Simulation summary

Calculations on BaSrAl<sub>4</sub>S<sub>8</sub> [C222] with DFT (r2SCAN) yield a formation energy of -1.73 eV atom⁻¹.